Au2AgPd (space group P4/mmm, No. 123) was studied in r2SCAN, where its interband part of Im ε(ω) at a photon energy of 3 eV equals 12 and its interband part of Im ε(ω) at a photon energy of 5 eV equals 4.8.
A (110)-oriented surface of Pa3ThC4 (space group P4/mmm, No. 123) was studied in r²SCAN+rVV10, where its E_surf equals 1.36 J m-2.
Within MACE-MPA-0 (machine-learned potential), CaZrIrAl (space group F-43m) is found to have a cell volume per atom of 18.3 Å³ per atom.
Co2BaSi (space group P6_3/mmc, No. 194) was studied in HISS (remark: doubtful), where its cell volume per atom equals 22.6 Å³ per atom.
Within r2SCAN, Tl3Fr2F5 (space group C2/m, No. 12) is found to have a 6s orbital population per Tl atom (occupied states) of 1.8, a VBM-referenced center of mass of the occupied Tl 6s partial DOS of -2.92 eV, a 6p orbital population per Tl atom (occupied states) of 0.6, a VBM-referenced center of mass of the occupied Tl 6p partial DOS of -3.25 eV, a 2p orbital population per F atom (occupied states) of 5.7 and a VBM-referenced center of mass of the occupied F 2p partial DOS of -2.30 eV.
Y3Ga4Ge2 (space group C2/m) was studied in r2SCAN, where its optical absorption per unit volume of a small spherical particle in water between 400 and 700 nm equals 13 μm²/μm³ and its optical absorption per unit volume of a small spherical particle in water between 700 and 1350 nm equals 4.3 μm²/μm³.
PbSc4Te3 (space group Pm-3m, No. 221) was studied in PBEsol, where its VRH Poisson's ratio equals 0.284, its speed of sound (longitudinal, polycrystalline) equals 4.248 km/s, its transverse sound velocity vt of the polycrystalline aggregate equals 2.334 km/s and its elastic-constant Debye temperature TD equals 265.8 K.
Within r2SCAN, Al6TaZr (space group P4/mmm, No. 123) is found to have a computed band gap in the presence of spin-orbit coupling of 0.00 eV.
Within r²SCAN+U shifted to the HSE06 gap, AlMnLiF6 (space group P-31c, No. 163) is found to have a long-wavelength index of refraction of 1.43, a high-frequency dielectric constant of 2.04, a refractive index n (λ = 589 nm) of 1.43, a Δn (long-wavelength limit) of 0.004, a Δn(589 nm) of 0.004 and an Abbe number (νd) of 110.
O at the F position in AgNa4F5 (space group Immm, No. 71) (Wyck. 2d, x/a = 0.5, y/b = 0, z/c = 0.5) was studied in r²SCAN with HSE06 band edges (remark: further charges may be stable), where its charge-state transition level (0/-) referenced to the VBM equals 2.33 eV and its charge-state transition level (0/-) under the CBM equals 1.35 eV.
Sr2Au6InGa (space group C2/m) was studied in r2SCAN, where its density of electronic states at εF equals 0.39 per eV per atom.
In5K3Se8 (space group P422, No. 89) was studied in r²SCAN+rVV10, where its NN In–Se separation equals 2.62 Å and its NN K–Se separation equals 3.42 Å.